PBEsol+DMFT run on orthorhombic Ir3Co5 (space group Pmm2) finished: electronic heat capacity coefficient γ = 75.424 mJ/(mol K²)
PBEsol+DMFT run on tetragonal ordered CoAlSi0.25Ge0.75 (space group I4mm) finished: electronic heat capacity coefficient γ = 5.670 mJ/(mol K²)
PBEsol+DMFT run on monoclinic Ba4NiP (space group P2/m), constrained to the Ba4PtP lattice finished: electronic heat capacity coefficient γ = 8.826 mJ/(mol K²)
PBEsol+DMFT run on orthorhombic HfRhP (space group Pnma) finished: electronic heat capacity coefficient γ = 0.477 mJ/(mol K²)
PBEsol+DMFT run on tetragonal TiNi8 (space group I4/mmm) finished: electronic heat capacity coefficient γ = 63.144 mJ/(mol K²)
PBEsol+DMFT run on Zr3Nb3N4 (space group R32), on the lattice of Zr3Mo3N4 finished: electronic heat capacity coefficient γ = 13.15 mJ/(mol K²)
PBEsol+DMFT run on WMoSi3C5 (space group R3m) finished: electronic heat capacity coefficient γ = 7.13 mJ/(mol K²)
PBEsol+DMFT run on cubic VO2 (space group Pa-3), constrained to the SnO2 lattice finished: electronic heat capacity coefficient γ = 119.40 mJ/(mol K²)
PBEsol+DMFT run on PtCo3Ga4 (space group R3), on the lattice of PtPd3Ga4 finished: electronic heat capacity coefficient γ = 43.976 mJ/(mol K²)
PBEsol+DMFT run on trigonal Rh2Au (space group P-3m1) finished: electronic heat capacity coefficient γ = 11.229 mJ/(mol K²)
PBEsol+DMFT run on cubic RuPtP (space group F-43m), +0.5% isotropic strain within the (110) plane finished: electronic heat capacity coefficient γ = 2.601 mJ/(mol K²)
PBEsol+DMFT run on TaNb2WTe8 (space group Imm2) finished: electronic heat capacity coefficient γ = 21.28 mJ/(mol K²)